Simulation summary

DFT (PBE) gives ZrTa2S6 [#162] a unit cell volume (Z = 1) of 208.3 Å³.
vdW-DF2 predicts that Zr4Ni5Pt3Sn4 [#215] has a unit cell volume (Z = 1) of 293.5 Å³.
DFT-LDA predicts that AlB2-type yttrium diboride [#191] has a unit cell volume of 34.56 Å³ and a number of formula units Z of 1.
PBEsol+D3(BJ) predicts that Pu2Au2In [P4/mbm] (remark: not the ground state) has a unit cell volume (Z = 2) of 221.6 Å³ and a volume per atom of 22.16 Å³.
r2SCAN+D3(BJ) predicts that ZnSnO2 [#11] has a unit cell volume of 117.9 Å³ and a number of atoms in the cell of 8.
HSE06 hybrid DFT gives MnVSiO5 [#9] a unit cell volume of 369.6 Å³ and a number of formula units Z of 4.
DFT (PBEsol) predicts that SrPbCu4O4 [#119] has a unit cell volume (Z = 2) of 289.5 Å³ and a volume per atom of 14.48 Å³.
SevenNet-0 (machine-learned potential) predicts that Ag7In [#225] has a unit cell volume of 594.9 Å³ and a number of atoms in the cell of 32.
r2SCAN meta-GGA predicts that CaHfSiO5 [#15] has a unit cell volume of 405.4 Å³ and a number of formula units Z of 4.
rev-vdW-DF2 predicts that BN (boron nitride) [#187] has a unit cell volume (4 atoms) of 35.64 Å³.
DFT-LDA predicts that TiMo [#221] has a unit cell volume (Z = 1) of 29.72 Å³.
r2SCAN meta-GGA gives TiTa6Nb2 [#164] a unit cell volume (Z = 1) of 161.2 Å³.